Calculated properties

crystal & space group & case & theory & result \\
\hline
ScWN3 & P21/m & at 600 K & DFT (r2SCAN) & frequency ω at which the normalized cumulative κ$_L$ of 100 nm grains reaches 50% 90 1/cm; frequency ω at which the normalized cumulative κ$_L$ of 100 nm grains reaches 90% 317 1/cm \\
Ba2MgIn3 & Cm & -0.75% biaxial strain in the (001) plane & hybrid DFT (HSE06) & electronic density of states near the Fermi level (within about 0.2 eV) 0.410 states/eV per atom; E$_{strained}$ − E$_{unstrained}$ 0.850 meV/atom; ⟨σ$_∥$⟩ (tension positive) -0.561 GPa \\
Y$_4$CuGa$_3$ & P4/mmm, no. 123 & - & DFT (r2SCAN) & hyperbolic spectral bandwidth Δ(ħω) 0.00 eV; average imaginary part of the interband relative permittivity (800–2500 nm) 24 \\
AgVI$_4$ & C2/m, no. 12 & - & r²SCAN+U+rVV10 & calculated energy band gap 0.00 eV \\
InCdBr$_3$ & Pnma, no. 62 & - & HISS & calculated energy band gap 2.75 eV \\
SrRhSi$_3$ & I4mm, no. 107 & - & DFT (r2SCAN) & V/N 18.1 Å³ per atom \\
ScMg$_2$Ir & Cmcm, no. 63 & - & DFT (r2SCAN) & interband imaginary permittivity ε″ at 0.5 eV 46; interband imaginary permittivity ε″ at 0.75 eV 41; interband imaginary permittivity ε″ at 1 eV 24; interband imaginary permittivity ε″ at 1.25 eV 21; interband imaginary permittivity ε″ at 1.5 eV 17; interband imaginary permittivity ε″ at 2 eV 13 \\
Ca$_2$TaO$_3$ & Immm, no. 71 & P = 8 GPa & hybrid DFT (HSE06) & calculated energy band gap 0.00 eV \\
PtPd$_3$P & C2/m, no. 12 & Ir$_{\mathrm{Pt}}$ defect, 1/6 substitution & DFT (r2SCAN) & ΔE$_{sub}$ 0.67 eV \\
Ba$_6$Pt$_2$S & R-3, no. 148 & - & DFT (r2SCAN) & wavelength at the reflectance minimum 470 nm; reflectance at the local minimum of the reflection spectrum 12 % \\
SrRh$_3$BAs & Cmcm, no. 63 & - & DFT (r2SCAN) & EFG tensor eigenvalue V$_{zz}$ for Sr 3.66 ×10²¹ V/m²; asymmetry parameter η of the Sr EFG tensor 0.13; abs(C$_Q$) for Sr 27.0 MHz; highest Sr NQR frequency 4.50 MHz; EFG tensor eigenvalue V$_{zz}$ for B 0.33 ×10²¹ V/m²; asymmetry parameter η of the B EFG tensor 0.38 \\
EuPt2Si2 & I4/mmm & - & DFT (r2SCAN) & highest magnetic moment on any atom 6.72 μB; saturation magnetisation μ_0M_s 0.00 T; absolute DOS spin polarization at E$_F$ 0.00 %; min(E$_{non}$-FM) − E$_{FM}$ -22 meV per magnetic atom \\
UFe3B2 & P6/mmm & (0001) surface, ending in UB2 over 3 Fe and, on the other side, ending in 3 Fe over UB2 & DFT (r2SCAN) & mean surface excess energy per unit area 2.82 J/m2; average isotropic surface stress (positive = tensile) 1.2 N/m \\
Sr$_8$InAl$_2$ & Immm, no. 71 & - & DFT (r2SCAN) & 4d-projected local density of states at the Fermi level per eV per strontium atom 0.33; 5s-projected local density of states at the Fermi level per eV per indium atom 0.007; 5p-projected local density of states at the Fermi level per eV per indium atom 0.43; 3p-projected local density of states at the Fermi level per eV per aluminum atom 0.30 \\
Bi$_3$ScO$_6$ & P2$_1$/c, no. 14 & - & DFT (r2SCAN) & average Bader volume per Bi atom 17.9 Å^3; average Bader volume per Sc atom 8.5 Å^3; average Bader volume per O atom 14.0 Å^3 \\
Rh$_3$Te$_8$ & P2$_1$2$_1$2, no. 18 & - & DFT (r2SCAN) & magnetization M 0.00 μB/atom \\
MgCu$_2$Zn & Fm-3m, no. 225 & - & DFT (r2SCAN) & interband imaginary permittivity ε″ at 3 eV 17; interband imaginary permittivity ε″ at 5 eV 4.4 \\
Ti$_4$Ni$_3$Zn$_2$ & C2/m, no. 12 & - & DFT (r2SCAN) & Ti 3d orbital occupancy per atom 3.1; occupied Ti 3d band center relative to the Fermi level -1.72 eV; Ni 3d orbital occupancy per atom 8.8; occupied Ni 3d band center relative to the Fermi level -2.25 eV; Zn 3d orbital occupancy per atom 9.9; occupied Zn 3d band center relative to the Fermi level -7.27 eV \\
Sc$_3$PtZn$_3$Si$_2$ & P-62m, no. 189 & - & DFT (r2SCAN) & unscreened Drude ħω_p 2.96 eV; lowest principal unscreened plasma frequency 2.79 eV; energy of the lowest-lying plasmon 15.19 eV; α$_s$ (opaque sample) 48 %; light transmittance τ$_v$ of a 10 nm layer 24 %; hyperbolic spectral bandwidth Δ(ħω) 0.00 eV \\
cubic YRh$_2$(111) grown on hexagonal Nb$_2$GaC(0001) & - & - & r²SCAN+rVV10 & W$_{sep}$ 3.79 J/m2; shortest film–substrate distance 2.64 angstrom; contact potential -1.44 eV \\
Ba$_2$SrAl$_2$Sn$_2$ & Immm, no. 71 & - & DFT (r2SCAN) & interband imaginary permittivity ε″ at 3 eV 13; interband imaginary permittivity ε″ at 5 eV 4.9 \\
MgIrRuCoC & Pmmm, no. 47 & 1/1 SL & BLYP & electronic density of states near the Fermi level (within about 0.4 eV) 0.931 states/eV per atom \\
LuAl$_3$C$_3$ & P6$_3$/mmc, no. 194 & - & perturbation theory (r²SCAN) & AMSET input high-frequency relative permittivity 9.8 \\
YSc$_5$Al$_3$ & P6$_3$/mcm, no. 193 & - & DFT (r2SCAN) & DOS at E$_F$ 0.96 per eV per atom \\